{"compound": "SrW2O6", "space_group": "C2/m", "method": "r2SCAN", "calculated smallest direct gap [eV]": 1.681}